formula  symmetry  theory  result
Sc3SbO  Pm-3m  r2SCAN+rVV10  cell volume (Z = 1) 85.95 Å³
Ag2RuSbO6  R-3  DFT-r2SCAN  cell volume (hexagonal axes) 795.6 Å³; number of atoms in the cell 60
HgZn2STeSe  Cm  Stillinger-Weber (force field)  cell volume 603.7 Å³; number of atoms in the cell 24
Fe2RhPt  I4/mmm  DFT-r2SCAN  cell volume (Z = 2) 108.2 Å³
Na3Y2PaSe6  C2/m  r2SCAN+rVV10  cell volume (Z = 2) 608.9 Å³
Cd2MgS3  P3m1  PET-MAD-S 1.6 (machine-learned potential)  cell volume 146.7 Å³; number of atoms in the cell 6
Li3MoO4  Pmmn  DFT-r2SCAN  cell volume 162.9 Å³; number of formula units Z 2
Ni3Cu3Sn2  R3m  PET-OMat-S (machine-learned potential)  cell volume (hexagonal axes) 326.5 Å³; number of formula units Z 3; volume per atom 13.60 Å³
Ba5YO6  C2/m  DFT-r2SCAN  cell volume (Z = 2) 469.7 Å³
AgHg2BS4  I-4  DFT-r2SCAN  cell volume (16 atoms) 333.4 Å³; volume per atom 20.84 Å³
CrAl2  P6/mmm  DFT-PBEsol  cell volume (3 atoms) 40.44 Å³
NaCu4Cd7  P4/mbm  DFT-PBEsol  cell volume 433.9 Å³; number of formula units Z 2; volume per atom 18.08 Å³
Cd3Hg3S2Se4  P-3m1  DFT-HSE06  cell volume (12 atoms) 268.3 Å³; volume per atom 22.36 Å³
Cd2At3Br  Pmm2  r2SCAN+rVV10  cell volume 243.7 Å³; number of formula units Z 1
beta-LiAl  Fd-3m  SOGGA  cell volume (16 atoms) 250.7 Å³
Rb5SeCl3  P-62m  MACE-MPA-0+D3(BJ) (machine-learned potential)  cell volume 453.2 Å³; number of atoms in the cell 9
TaV2WMo5  Cmc2_1  DFT-r2SCAN  cell volume (36 atoms) 552.2 Å³
SrMg2In2N4  P-3m1  DFT-r2SCAN  cell volume 132.1 Å³; number of atoms in the cell 9; volume per atom 14.68 Å³
WTiGe2  P-6m2  r2SCAN+SOC  cell volume (4 atoms) 63.38 Å³
Ca5Sb2OTe  P4/mmm  DFT (LDA)  cell volume (9 atoms) 229.6 Å³; volume per atom 25.51 Å³
GdAg2  I4/mmm  DFT-PBE  cell volume 134.3 Å³; number of atoms in the cell 6; volume per atom 22.38 Å³
Y2CuGa  Fm-3m  DFT-HSE06  cell volume (16 atoms) 356.7 Å³; volume per atom 22.29 Å³
Ni3PdPt2Si3  Amm2  DFT-r2SCAN  cell volume (18 atoms) 234.0 Å³
CuAuTe2  P3m1  SevenNet-l3i5 (machine-learned potential)  cell volume (Z = 1) 109.3 Å³